Calculated properties

Task: estimate the PET-MAD-S 1.6 (machine-learned potential) result for Ni2PdS4 [Cmmm] (external pressure of 12 GPa).
Answer: min. optical phonon freq. at Γ (imag. as negative) 102.6 cm⁻¹

Q: What does PET-OMat-S (machine-learned potential) give for Fe5AlSi4 [P4/mmm]?
A: The min. optical phonon freq. at Γ (imag. as negative) is 90.45 cm⁻¹.